Calculated properties

| formula | space group | case | theory | remark | top optical phonon [cm-1] | observed |
|---|---|---|---|---|---|---|
| Ag₃TaS₄ | P4̄3m | - | r²SCAN+rVV10 | without LO-TO splitting | 397 | - |
| CaSnTeO₆ | P312 | - | r²SCAN | without LO-TO splitting | 686 | - |
| Ga₃NPSb | P3m1 | under an applied pressure of 2 GPa | HSE | without LO-TO splitting | 597 | - |
| Rb₂Pd(NO₂)₂Cl₂ | Cmce | - | r²SCAN | has imaginary modes; without LO-TO splitting | 1414 | - |
| Ba₃MnSb₂O₉ | P3̄m1 | - | r²SCAN+U | without LO-TO splitting | 687 | - |
| LiRuPdIn | F4̄3m | - | r²SCAN | without LO-TO splitting | 367 | - |
| dehydroxylated pyrophyllite (Al₂Si₄O₁₁) | - | -1.5% [010] uniaxial strain | r²SCAN+D3(BJ) | without LO-TO splitting | 1147 | - |
| Sn4Se3Te | R-3m | - | GGA-PBEsol | without LO-TO splitting | 152 | - |
| FePt₆Pd | Pmm2 | - | EAM (force field) | without LO-TO splitting | 220 | - |
| LaYHgZn | F4̄3m | - | PET-OMat-S (machine-learned potential) | without LO-TO splitting | 115 | - |
| KRhTe₂ | P3̄m1 | - | MACE-MPA-0 (machine-learned potential) | without LO-TO splitting | 183 | - |
| MgHg3SeTe2S | Pm | on the lattice of MgCd3SeTe2S | GGA-PBEsol | without LO-TO splitting | 347 | - |
| YPd₅Sb | P4/mmm | - | GGA-PBEsol | without LO-TO splitting | 216 | - |
| ScNi2P2 | P-3m1 | - | PET-OMAD-S (machine-learned potential) | without LO-TO splitting | 388 | - |
| Fe2(OH)3Cl | C2/m | - | r²SCAN+U | has imaginary modes; without LO-TO splitting | 3725 | - |
| ZrNbW₂C₂ | Pm | - | SevenNet-0 (machine-learned potential) | without LO-TO splitting | 628 | - |
| cadmium(II) chloride | R3̄m | - | HSEsol | without LO-TO splitting | 224 | - |
| molybdenum(VI) oxide-II | P2₁/m | +3% equibiaxial strain in (001) | r²SCAN+rVV10 | without LO-TO splitting | 1039 | unstrained MoO3 (Pnma): highest zone-centre phonon 996 cm⁻¹ (298 K, b_u Mo-O stretch, infrared) |
| HgPdP₂O₇ | C2/c | - | r²SCAN | without LO-TO splitting | 1179 | - |
| Li₃Sc₃Ag₃Al₂Ga | Imm2 | -1% equibiaxial strain in (001) | PET-MAD-S 1.6 (machine-learned potential) | without LO-TO splitting | 390 | - |
| CaBiO₃ | R3 | - | r²SCAN | without LO-TO splitting | 591 | - |
| Zr₂WSi₆ | C222 | - | r²SCAN | without LO-TO splitting | 404 | - |
| Ta₂TiWSi₄ | Pmm2 | - | GGA-PBEsol | without LO-TO splitting | 422 | - |
| Ba₂CaNAs | P4/mmm | - | PET-OMat-S (machine-learned potential) | without LO-TO splitting | 219 | - |
| CrB-type niobium monoboride | - | +0.8% equibiaxial strain in (001) | GGA-PBEsol | without LO-TO splitting | 630 | - |
| tetragonal Rh₂CoSb | - | - | r²SCAN | has imaginary modes; without LO-TO splitting | 224 | - |
| wolframite-type magnesium tungsten oxide | - | - | r²SCAN | without LO-TO splitting | 921 | highest zone-centre phonon 916.8 cm⁻¹ (wolframite, highest Raman-active mode (Ag); infrared modes not listed, Raman spectroscopy) |
| thallium tetrafluoroaluminate | C2/c | - | PBE0 | without LO-TO splitting | 654 | - |
| KInSe | Cmcm | on the lattice of KAuSe | r²SCAN | without LO-TO splitting | 228 | - |
| zavaritskite (bismuth oxide fluoride) | P4/nmm | - | GGA-PBEsol | without LO-TO splitting | 464 | - |
| Ta₄AlGa | Cmmm | - | PET-OMat-S (machine-learned potential) | without LO-TO splitting | 312 | - |
| Cs₃Mo₂Br₉ | P6₃/mmc | - | r²SCAN+U+rVV10 | without LO-TO splitting | 248 | - |